- Li2PdO2 (lithium palladium oxide) (Immm), Li_Pd: HSE06 hybrid DFT (remark: further charges may be stable) (-1/0) charge transition level above the VBM 0.57 eV, (-1/0) charge transition level below the CBM 2.63 eV
- bilayer with antimonene on top of PtTeSe: r²SCAN+rVV10 with HSE06 band edges conduction band discontinuity ΔE_c (positive if higher in antimonene) 0.783 eV
- V2Rh2ZnIn intermetallic (P4mm): PET-MAD-S 1.6 (machine-learned potential) highest Gamma-point phonon wavenumber of the calculated cell 317.6 cm⁻¹, ΔH_mix relative to VRhZn (P4/nmm) and VRhIn (P4/nmm) 20.57 meV per atom
- Ca2PdZn3 intermetallic (R-3m): HSE06 hybrid DFT DOS near E_F (about ±0.2 eV) 0.483 states/eV per atom
- Y2Rh2In intermetallic (Immm), (011) facet, terminated by Y over Rh: r2SCAN meta-GGA electron work function 3.25 eV
- Y4BSe3 (R-3m): r2SCAN meta-GGA shear modulus G 40 GPa, Young's modulus 103 GPa
- FePbF6 (R-3), on the lattice of FeSnF6: r²SCAN+rVV10 total magnetic moment per atom 0.51 μB/atom
- In6PSb5 (C222), P = 2 GPa: r²SCANh theoretical band gap E_g 0.74 eV
- Nb2MoRh intermetallic (P4/mmm), (100) facet, terminated by half a layer of Nb over MoRh: r2SCAN meta-GGA scalar surface stress ½ Tr f (positive if tensile) 1.9 N/m
- Ta3Ge2 (tantalum germanide) (P4/mbm), (100) facet, 10.2 Å thin film: optPBE-vdW (remark: doubtful: it includes the strain energy of another functional's geometry) specific surface energy 1.99 J m-2
- Sc2WO6 (scandium tungsten oxide) (P42/mnm): r2SCAN meta-GGA K_0 201 GPa
- ZrPtZn intermetallic (Cmcm): r2SCAN meta-GGA real part of the relative permittivity at 633 nm -1.2, ε_2 at 633 nm 19
- chromium selenide bromide (P3m1): r²SCAN+rVV10 shifted to the HSE06 gap refractive index n (λ → ∞) 2.59, high-frequency dielectric constant 6.69, n(589 nm) 2.87, double refraction at long wavelengths 0.271, optical birefringence at 589 nm 0.340, direct absorption edge (α = 1 μm⁻¹) 2.54 eV
- Ir5RhSi4 (C2/m), +3.6% biaxial strain in the (001) plane: HSE06 hybrid DFT lowest q = 0 optical phonon frequency ν_opt (minus sign if imaginary) 60.61 cm⁻¹
- WPd12 intermetallic (Im-3), (001) facet, 11.0 Å thin film: DFT (PBEsol) DOS near E_F (about ±0.2 eV) 1.120 states/eV per atom
- AgInSnS4 (silver indium tin sulfide) (Imma): r2SCAN meta-GGA Fröhlich coupling constant α for electrons 0.478, e⁻ polaron binding energy 16 meV, polaron mass for electrons 0.18 m_e, average LO phonon energy 33 meV
- WTeSe (P-6m2): r²SCAN+rVV10 electron effective mass in the ab plane 0.31 m_e
- CaZrV2O8 (I-4m2), interstitial H, in the growth that favours it most: r²SCAN with HSE06 band edges (remark: further charges may be stable) formation energy for E_F in the middle of the band gap -0.19 eV
- Pa4H15 (I-43d): r2SCAN meta-GGA density of states at the Fermi energy including spin-orbit interaction 0.31 per eV per atom
- HTeSe2 (C2/m): r²SCAN+rVV10 unscreened Drude ħω_p 6.20 eV, unscreened plasma energy (minimum over polarisation directions) 0.69 eV, lowest volume plasmon energy E_p 4.78 eV, width Δ(ħω) of the transparency band above the plasmon 0.00 eV, −Re(ε)/Im(ε) at a wavelength of 633 nm 0.92, solar absorptance α_s (opaque) 31 %
- LaRuZn3 intermetallic (P21/m): r2SCAN meta-GGA Fermi-level density of states 0.46 per eV per atom
- BaTiF5 (barium titanium fluoride) (C2/c): r²SCAN+U barium electric field gradient (V_zz) -2.43 ×10²¹ V/m², η_Q(Ba) 0.20, magnitude of e²qQ/h at the Ba site 13.9 MHz, Ba NQR frequency ν_NQR (highest line) 6.98 MHz, titanium electric field gradient (V_zz) -3.56 ×10²¹ V/m², η_Q(Ti) 0.33
- Sc2Pt2Al (Immm): r2SCAN meta-GGA density of states at the Fermi energy including spin-orbit interaction 0.52 per eV per atom, E_coh with spin-orbit coupling 5.58 eV atom⁻¹
- Co4InO8 (cobalt indium oxide) (C2/m): r²SCAN+U C11 339 GPa, C12 86.2 GPa, C13 69.9 GPa, C22 332 GPa, C23 62.6 GPa, C33 192 GPa
- non-crystalline ZnSnO3, C_O, averaged over sites, E_F = E_VBM, chemical potentials from graphite and the O2 molecule: r2SCAN meta-GGA (remark: the same calculation in HSE06 failed its lab check; a learned potential made the glass; only 3 of 6 sites gave a value) formation energy of the +1 charge state 4.19 eV
- La2ZnMnO6 (lanthanum zinc manganese oxide) (C2/m): r²SCAN+U Mn–O nearest-neighbor distance 1.90 Å, Zn–O nearest-neighbor distance 2.06 Å, La–O nearest-neighbor distance 2.39 Å
- Ge2O3F2 (P-1), temperature: 600 K: r2SCAN meta-GGA ω at 50% κ_ph accumulation (100 nm grains) 105 cm⁻¹, ω at 90% κ_ph accumulation (100 nm grains) 314 cm⁻¹
- Ba5Ga2Se8 (barium gallium selenide) (Cmce): r²SCAN+rVV10 bulk modulus B 36.8 GPa
- La2PdPtAl2 intermetallic (Pmc21): r2SCAN meta-GGA intensity reflection coefficient at 450 nm 49 %, intensity reflection coefficient at 550 nm 51 %, intensity reflection coefficient at 633 nm 53 %, intensity reflection coefficient at 650 nm 54 %
- ScPdCu3Ni (R3m): optPBE-vdW ΔE_f -0.37 eV atom⁻¹
- orthorhombic magnesium germanium nitride: r2SCAN meta-GGA one-dimensional √⟨u²⟩ for N at 0 K 5.0 pm, one-dimensional √⟨u²⟩ for N at room temperature 6.5 pm, one-dimensional √⟨u²⟩ for Mg at 0 K 4.9 pm, one-dimensional √⟨u²⟩ for Mg at room temperature 7.0 pm, one-dimensional √⟨u²⟩ for Ge at 0 K 3.3 pm, one-dimensional √⟨u²⟩ for Ge at room temperature 5.4 pm
- TaRu2RhAl2 intermetallic (P4mm): PET-OMat-S (machine-learned potential) ΔE_f -0.71 eV atom⁻¹